Crystal & Symmetry & Functional & Result \\
\hline
ordered Ba$_{0.5}$Sr$_{2.5}$MgAg$_2$ & I4/mmm, No. 139 & hybrid DFT (HSE06) & cell volume (24 atoms) 812.3 Å³ \\
N5 Pm1 Sm4 & I4, No. 79 & DFT (r2SCAN) & cell volume (Z = 2) 324.6 Å³ \\
Mg6 Se8 Sn1 Zn1 & C2/m, No. 12 & MACE-MPA-0 (machine-learned potential) & cell volume (Z = 2) 692.5 Å³; volume per atom 21.64 Å³ \\
C15 SrPd$_2$ & - & DFT (r2SCAN) & cell volume 487.2 Å³; number of formula units Z 8; volume per atom 20.30 Å³ \\
YSc2N3 & P21/m & DFT (PBEsol) & cell volume (12 atoms) 146.5 Å³; volume per atom 12.21 Å³ \\
Cu2ZnSnSeTe3 & Cm & r2SCAN+D3(BJ)-ATM & cell volume (Z = 2) 429.2 Å³ \\
SnGe4Si3 & P63mc & r2SCAN+rVV10 & cell volume 363.8 Å³; number of atoms in the cell 16; volume per atom 22.74 Å³ \\
MgF2 & P2/m & r2SCAN+rVV10 & cell volume (Z = 12) 401.8 Å³ \\
ordered Cd$_{0.8}$Hg$_{0.2}$Se$_{0.4}$Te$_{0.6}$ & R3m, No. 160 & DFT (PBEsol) & cell volume (hexagonal axes, 30 atoms) 953.4 Å³ \\
Br2 O3 Pb4 & Ccce, No. 68 & HSE06+D3 & cell volume 824.8 Å³; number of formula units Z 4 \\
Pt3 Se4 Tl2 & P2/m, No. 10 & r2SCAN+rVV10 & cell volume (Z = 2) 420.5 Å³ \\
Pu2C3-type diyttrium tricarbide & - & r2SCAN+rVV10 & cell volume 555.6 Å³; number of formula units Z 8; volume per atom 13.89 Å³ \\
K1 Na1 P2 Zn2 & P4mm, No. 99 & PET-OMat-S (machine-learned potential) & cell volume 130.7 Å³; number of formula units Z 1 \\
Co1 Fe3 Ni1 Pd1 & Cm, No. 8 & PET-OMat-S (machine-learned potential) & cell volume (Z = 2) 145.8 Å³; volume per atom 12.15 Å³ \\
hexagonal Ba$_{2}$Sn$_{2}$Se$_{3}$Te$_{3}$ & P$\bar{6}$m2, #187 & DFT (PBEsol) & cell volume (10 atoms) 327.4 Å³; volume per atom 32.74 Å³ \\
As1 Pt5 Si1 & P4/mmm, No. 123 & MACE-MPA-0 (machine-learned potential) & cell volume 111.3 Å³; number of atoms in the cell 7 \\